Calculated properties

Within PET-OMAD-S (machine-learned potential), Nb2W2CN3 (Pmm2) is found to have a cell volume V of 83.91 Å³, a number of atoms in the cell of 8 and a volume per atom of 10.49 Å³.

Within PET-OMat-S (machine-learned potential), CoNiSi$_{4}$ (P4/mmm, #123) is found to have a unit-cell volume (Z = 1) of 77.65 Å³ and a volume per atom of 12.94 Å³.

Within HSE06, Hf3GaC (Pm-3m) is found to have a unit cell volume of 87.26 Å³ and a number of atoms in the cell of 5.

Within HSE06, mullite-type Bi$_{2}$Ga$_{4}$O$_{9}$ is found to have a unit cell volume of 393.3 Å³, a number of atoms in the cell of 30 and a volume per atom of 13.11 Å³.

Cu$_{2}$S$_{2}$SeSi (Imm2, #44) was studied in PBEsol+D3, where its volume of the conventional unit cell (12 atoms) equals 215.4 Å³ and its volume per atom equals 17.95 Å³.

Pb2ZrTiO6 (P4mm) was studied in SevenNet-l3i5 (machine-learned potential), where its cell volume V equals 143.5 Å³ and its number of atoms in the cell equals 10.

TiV$_{2}$W (F$\bar{4}$3m, #216) was studied in r2SCAN, where its unit cell volume equals 239.5 Å³ and its number of atoms in the cell equals 16.

Cs$_{3}$Mo$_{3}$NdO$_{12}$ (Pnma, #62) was studied in r2SCAN, where its conventional cell volume (Z = 4) equals 1532 Å³ and its volume per atom equals 20.16 Å³.

Zn2TeSe (P-4m2) was studied in PBE, where its conventional cell volume equals 107.0 Å³ and its number of atoms in the cell equals 4.

Ag$_{2}$Au$_{6}$InSb (C2, #5) was studied in vdW-DF-cx, where its conventional cell volume (20 atoms) equals 364.9 Å³ and its volume per atom equals 18.24 Å³.

CaF$_{4}$Mn (I4$_{1}$/amd, #141) was studied in r2SCAN, where its cell volume equals 297.8 Å³ and its number of formula units Z equals 4.

HfMg$_{4}$Pd$_{4}$ (I4/mmm, #139) was studied in r2SCAN, where its volume of the unit cell (Z = 2) equals 305.1 Å³.

Within optB88-vdW, GaY (Cmcm, #63) is found to have a cell volume of 191.1 Å³ and a number of atoms in the cell of 8.

Within PBEsol, orthorhombic Li$_{2}$NiO$_{2}$ is found to have a unit cell volume of 91.56 Å³, a number of atoms in the cell of 10 and a volume per atom of 9.156 Å³.

Within PBEsol, MgPb4Se5 (R3m) is found to have a unit cell volume (hexagonal axes, Z = 3) of 1036 Å³.

Within HSE06, Zr2MoN4 (Pnma) is found to have a unit cell volume of 319.8 Å³ and a number of atoms in the cell of 28.